Computed values

hexagonal Fe3 Ru1 Sc2 (space group P6_3/mmc, hexagonal) by r2SCAN -> DOS at EF 0.44 per eV per atom
hexagonal Ni1 P2 Ti2 (space group P6_3/mmc, hexagonal) by r2SCAN -> DOS at EF 0.31 per eV per atom
tetragonal Al1 Cu5 Ge1 (space group P4/mmm, tetragonal) by r2SCAN -> DOS at EF 0.30 per eV per atom
monoclinic Cl8 Fe2 Rb1 (space group C2/m, monoclinic) by r²SCAN+U+rVV10 -> DOS at EF 0.11 per eV per atom
rhombohedral Au9 Ba1 Ca2 (space group R-3m, rhombohedral) by r2SCAN -> DOS at EF 0.36 per eV per atom
AgVS2 (space group P63/mmc) by r2SCAN -> DOS at EF 0.036 per eV per atom
tetragonal Ni2 P2 U1 (space group I4/mmm, tetragonal) by r2SCAN -> DOS at EF 0.48 per eV per atom
tetragonal La1 Pt2 Si2 (space group P4/nmm, tetragonal) by r2SCAN -> DOS at EF 0.49 per eV per atom
inverse Heusler Mn2RhGa by r2SCAN -> DOS at EF 0.55 per eV per atom
rhombohedral Br12 N1 Y7 (space group R-3, rhombohedral) by r²SCAN+rVV10 -> DOS at EF 0.33 per eV per atom
tetragonal ordered SrAu2Ge1.5Si0.5 (space group P-4m2, tetragonal) by r2SCAN -> DOS at EF 0.36 per eV per atom
tetragonal In2 Mg8 Pd1 (space group I4/mmm, tetragonal) by r2SCAN -> DOS at EF 0.31 per eV per atom
LaPd3Rh4O12 (space group Im-3) by r2SCAN -> DOS at EF 0.50 per eV per atom
orthorhombic Cu1 La2 Zn3 (space group Pmm2, orthorhombic) by r2SCAN -> DOS at EF 0.74 per eV per atom
Ba2PdAuAl6 (space group R-3m) by r2SCAN -> DOS at EF 0.24 per eV per atom
Pd3AuSn (space group C2/c) by r2SCAN -> DOS at EF 0.38 per eV per atom
Zr3Ti2Zn3 (space group Immm) by r2SCAN -> DOS at EF 0.57 per eV per atom
CaLa2CoSn (space group P4/mmm) by r2SCAN -> DOS at EF 0.51 per eV per atom
Y3IrPt2In2Sn (space group Amm2) by r2SCAN -> DOS at EF 0.69 per eV per atom
monoclinic Ce4 N5 Na1 (space group C2/m, monoclinic) by r2SCAN -> DOS at EF 0.93 per eV per atom
hexagonal C2 Hf4 In1 Zn1 (space group P-6m2, hexagonal) by r2SCAN -> DOS at EF 0.41 per eV per atom
tetragonal Cu1 Pd6 V1 (space group P4/mmm, tetragonal) by r2SCAN -> DOS at EF 0.92 per eV per atom
orthorhombic Ga1 Hf1 Ti2 (space group Cmcm, orthorhombic) by r2SCAN -> DOS at EF 0.91 per eV per atom
orthorhombic B4 Ca2 Co5 (space group Fmmm, orthorhombic) by r2SCAN -> DOS at EF 0.51 per eV per atom